Simulation summary

- Fe5CoPt4 [Pmmm, orthorhombic]: r2SCAN plasma frequency 5.71 eV, rms Fermi velocity 5.44 ×10⁵ m/s, resistivity times mean free path 10.9 ×10⁻¹⁶ Ω m², lowest plasma frequency 5.20 eV, highest plasma frequency 6.19 eV, resistivity times mean free path along best axis 8.42 ×10⁻¹⁶ Ω m²
- Co2Ni3Pt3 [Pmmm, orthorhombic]: r2SCAN plasma frequency 5.80 eV, rms Fermi velocity 4.44 ×10⁵ m/s, resistivity times mean free path 8.27 ×10⁻¹⁶ Ω m², lowest plasma frequency 5.74 eV, highest plasma frequency 5.87 eV, resistivity times mean free path along best axis 7.96 ×10⁻¹⁶ Ω m²
- MnTaS4 [C2/m, monoclinic]: r2SCAN+rVV10 plasma frequency 2.40 eV, rms Fermi velocity 3.90 ×10⁵ m/s, resistivity times mean free path 35.4 ×10⁻¹⁶ Ω m², lowest plasma frequency 1.19 eV, highest plasma frequency 3.25 eV, resistivity times mean free path along best axis 20.0 ×10⁻¹⁶ Ω m²
- Rb2CmO3 [C2/m]: r2SCAN plasma frequency 0.84 eV, rms Fermi velocity 1.01 ×10⁵ m/s, resistivity times mean free path 82.4 ×10⁻¹⁶ Ω m², lowest plasma frequency 0.67 eV, highest plasma frequency 0.91 eV, resistivity times mean free path along best axis 71.9 ×10⁻¹⁶ Ω m²
- SrIrO3 [C2/c, monoclinic]: r2SCAN plasma frequency 2.91 eV, rms Fermi velocity 3.46 ×10⁵ m/s, resistivity times mean free path 23.8 ×10⁻¹⁶ Ω m², lowest plasma frequency 0.76 eV, highest plasma frequency 4.80 eV, resistivity times mean free path along best axis 9.93 ×10⁻¹⁶ Ω m²
- PaTc2Ga [P4/mmm, tetragonal]: r2SCAN plasma frequency 5.87 eV, rms Fermi velocity 4.84 ×10⁵ m/s, resistivity times mean free path 7.45 ×10⁻¹⁶ Ω m², lowest plasma frequency 5.60 eV, highest plasma frequency 6.37 eV, resistivity times mean free path along best axis 7.20 ×10⁻¹⁶ Ω m²
- La2Ni2Ga3 [C2/m, monoclinic]: r2SCAN plasma frequency 3.66 eV, rms Fermi velocity 3.86 ×10⁵ m/s, resistivity times mean free path 15.4 ×10⁻¹⁶ Ω m², lowest plasma frequency 3.04 eV, highest plasma frequency 4.05 eV, resistivity times mean free path along best axis 13.2 ×10⁻¹⁶ Ω m²
- CuCr2WO8 [Cmmm, orthorhombic]: r2SCAN+U plasma frequency 0.74 eV, rms Fermi velocity 1.30 ×10⁵ m/s, resistivity times mean free path 139 ×10⁻¹⁶ Ω m², lowest plasma frequency 0.47 eV, highest plasma frequency 1.04 eV, resistivity times mean free path along best axis 80.1 ×10⁻¹⁶ Ω m²
- Sc4MgIr2Cu [R-3m, rhombohedral]: r2SCAN plasma frequency 3.58 eV, rms Fermi velocity 3.60 ×10⁵ m/s, resistivity times mean free path 14.5 ×10⁻¹⁶ Ω m², lowest plasma frequency 3.36 eV, highest plasma frequency 3.68 eV, resistivity times mean free path along best axis 13.8 ×10⁻¹⁶ Ω m²
- ScNiAl4 [Pmma, orthorhombic]: r2SCAN plasma frequency 3.29 eV, rms Fermi velocity 3.41 ×10⁵ m/s, resistivity times mean free path 17.5 ×10⁻¹⁶ Ω m², lowest plasma frequency 2.97 eV, highest plasma frequency 3.51 eV, resistivity times mean free path along best axis 15.2 ×10⁻¹⁶ Ω m²
- Cu7Ag [Pmmm, orthorhombic]: r2SCAN plasma frequency 8.47 eV, rms Fermi velocity 10.9 ×10⁵ m/s, resistivity times mean free path 7.65 ×10⁻¹⁶ Ω m², lowest plasma frequency 8.40 eV, highest plasma frequency 8.53 eV, resistivity times mean free path along best axis 7.37 ×10⁻¹⁶ Ω m²
- YSnS [P4/nmm]: r2SCAN plasma frequency 5.33 eV, rms Fermi velocity 8.44 ×10⁵ m/s, resistivity times mean free path 17.8 ×10⁻¹⁶ Ω m², lowest plasma frequency 1.87 eV, highest plasma frequency 6.39 eV, resistivity times mean free path along best axis 13.0 ×10⁻¹⁶ Ω m²
- ZrTi2C3 [P-3m1, trigonal]: r2SCAN plasma frequency 3.61 eV, rms Fermi velocity 6.41 ×10⁵ m/s, resistivity times mean free path 25.4 ×10⁻¹⁶ Ω m², lowest plasma frequency 3.56 eV, highest plasma frequency 3.71 eV, resistivity times mean free path along best axis 23.5 ×10⁻¹⁶ Ω m²
- LaMgPd2In4 [Amm2]: r2SCAN plasma frequency 3.71 eV, rms Fermi velocity 5.57 ×10⁵ m/s, resistivity times mean free path 21.9 ×10⁻¹⁶ Ω m², lowest plasma frequency 3.47 eV, highest plasma frequency 3.99 eV, resistivity times mean free path along best axis 20.7 ×10⁻¹⁶ Ω m²
- V12RuGa3 [Pmmm, orthorhombic]: r2SCAN plasma frequency 2.32 eV, rms Fermi velocity 1.56 ×10⁵ m/s, resistivity times mean free path 15.6 ×10⁻¹⁶ Ω m², lowest plasma frequency 2.29 eV, highest plasma frequency 2.34 eV, resistivity times mean free path along best axis 15.3 ×10⁻¹⁶ Ω m²
- HfMn3P2 [C2/m, monoclinic]: r2SCAN plasma frequency 2.08 eV, rms Fermi velocity 2.22 ×10⁵ m/s, resistivity times mean free path 28.1 ×10⁻¹⁶ Ω m², lowest plasma frequency 1.82 eV, highest plasma frequency 2.49 eV, resistivity times mean free path along best axis 20.4 ×10⁻¹⁶ Ω m²
- Pd3Cu2Ga4 [C2/m]: r2SCAN plasma frequency 5.71 eV, rms Fermi velocity 7.62 ×10⁵ m/s, resistivity times mean free path 12.0 ×10⁻¹⁶ Ω m², lowest plasma frequency 5.00 eV, highest plasma frequency 6.14 eV, resistivity times mean free path along best axis 10.6 ×10⁻¹⁶ Ω m²
- Sr2RhN2 [I4/mmm]: r2SCAN plasma frequency 1.85 eV, rms Fermi velocity 1.87 ×10⁵ m/s, resistivity times mean free path 34.5 ×10⁻¹⁶ Ω m², lowest plasma frequency 1.72 eV, highest plasma frequency 2.07 eV, resistivity times mean free path along best axis 27.6 ×10⁻¹⁶ Ω m²
- MgTi2CrIr2Al2 [P-4m2, tetragonal]: r2SCAN plasma frequency 1.23 eV, rms Fermi velocity 2.10 ×10⁵ m/s, resistivity times mean free path 74.6 ×10⁻¹⁶ Ω m², lowest plasma frequency 0.75 eV, highest plasma frequency 1.41 eV, resistivity times mean free path along best axis 57.6 ×10⁻¹⁶ Ω m²
- ScCuZn2 [Fm-3m, cubic]: r2SCAN plasma frequency 4.93 eV, rms Fermi velocity 6.21 ×10⁵ m/s, resistivity times mean free path 13.4 ×10⁻¹⁶ Ω m²
- Ag5BiS5 [C2/m]: r2SCAN plasma frequency 3.20 eV, rms Fermi velocity 4.64 ×10⁵ m/s, resistivity times mean free path 23.5 ×10⁻¹⁶ Ω m², lowest plasma frequency 2.23 eV, highest plasma frequency 4.08 eV, resistivity times mean free path along best axis 14.3 ×10⁻¹⁶ Ω m²
- PdPtB [P2/m, monoclinic]: r2SCAN plasma frequency 5.51 eV, rms Fermi velocity 8.00 ×10⁵ m/s, resistivity times mean free path 13.5 ×10⁻¹⁶ Ω m², lowest plasma frequency 4.34 eV, highest plasma frequency 6.34 eV, resistivity times mean free path along best axis 9.81 ×10⁻¹⁶ Ω m²
- Cu3Zn2Al2 [R-3m, rhombohedral]: r2SCAN plasma frequency 8.17 eV, rms Fermi velocity 11.6 ×10⁵ m/s, resistivity times mean free path 8.74 ×10⁻¹⁶ Ω m², lowest plasma frequency 7.76 eV, highest plasma frequency 8.37 eV, resistivity times mean free path along best axis 8.38 ×10⁻¹⁶ Ω m²
- V2Rh6Pt [C2/m, monoclinic]: r2SCAN plasma frequency 3.42 eV, rms Fermi velocity 2.35 ×10⁵ m/s, resistivity times mean free path 10.9 ×10⁻¹⁶ Ω m², lowest plasma frequency 3.14 eV, highest plasma frequency 3.63 eV, resistivity times mean free path along best axis 9.47 ×10⁻¹⁶ Ω m²
- Mo2Ni6P3 [Pmmn]: r2SCAN plasma frequency 2.03 eV, rms Fermi velocity 1.64 ×10⁵ m/s, resistivity times mean free path 22.1 ×10⁻¹⁶ Ω m², lowest plasma frequency 1.84 eV, highest plasma frequency 2.30 eV, resistivity times mean free path along best axis 17.0 ×10⁻¹⁶ Ω m²
- Ni5Cu2Zn2 [C2/m, monoclinic]: r2SCAN plasma frequency 4.39 eV, rms Fermi velocity 3.23 ×10⁵ m/s, resistivity times mean free path 9.99 ×10⁻¹⁶ Ω m², lowest plasma frequency 3.89 eV, highest plasma frequency 4.85 eV, resistivity times mean free path along best axis 8.18 ×10⁻¹⁶ Ω m²
- Au8Ga2Ge [C2/m, monoclinic]: r2SCAN plasma frequency 5.44 eV, rms Fermi velocity 8.43 ×10⁵ m/s, resistivity times mean free path 15.1 ×10⁻¹⁶ Ω m², lowest plasma frequency 4.86 eV, highest plasma frequency 5.96 eV, resistivity times mean free path along best axis 13.1 ×10⁻¹⁶ Ω m²
- Sc2ZnAl2 [P4/mbm]: r2SCAN plasma frequency 3.00 eV, rms Fermi velocity 4.04 ×10⁵ m/s, resistivity times mean free path 24.3 ×10⁻¹⁶ Ω m², lowest plasma frequency 2.88 eV, highest plasma frequency 3.22 eV, resistivity times mean free path along best axis 19.5 ×10⁻¹⁶ Ω m²
- Cm2Sb [I4/mmm]: r2SCAN+rVV10 plasma frequency 3.23 eV, rms Fermi velocity 4.30 ×10⁵ m/s, resistivity times mean free path 22.7 ×10⁻¹⁶ Ω m², lowest plasma frequency 2.39 eV, highest plasma frequency 3.57 eV, resistivity times mean free path along best axis 19.0 ×10⁻¹⁶ Ω m²
- MgHfPd3 [Cm, monoclinic]: r2SCAN plasma frequency 4.46 eV, rms Fermi velocity 5.04 ×10⁵ m/s, resistivity times mean free path 13.2 ×10⁻¹⁶ Ω m², lowest plasma frequency 4.24 eV, highest plasma frequency 4.61 eV, resistivity times mean free path along best axis 12.3 ×10⁻¹⁶ Ω m²
- HfRh5In4 [P4/mmm, tetragonal]: r2SCAN plasma frequency 3.61 eV, rms Fermi velocity 3.95 ×10⁵ m/s, resistivity times mean free path 16.6 ×10⁻¹⁶ Ω m², lowest plasma frequency 2.52 eV, highest plasma frequency 4.04 eV, resistivity times mean free path along best axis 12.6 ×10⁻¹⁶ Ω m²
- HfZrTiNiPd3As4 [Pm, monoclinic]: r2SCAN plasma frequency 0.78 eV, rms Fermi velocity 2.12 ×10⁵ m/s, resistivity times mean free path 185 ×10⁻¹⁶ Ω m², lowest plasma frequency 0.55 eV, highest plasma frequency 0.98 eV, resistivity times mean free path along best axis 117 ×10⁻¹⁶ Ω m²